Computed values

[SevenNet-l3i5 (machine-learned potential)] SrBa2PbTe4 (space group P2/m) (remark: without LO-TO splitting): highest-frequency Γ mode without LO–TO splitting = 115 1/cm
[hybrid DFT (HSE06)] Na₄LaSc₃Se₈ (space group R3̄m, rhombohedral): calculated Eg = 2.4 eV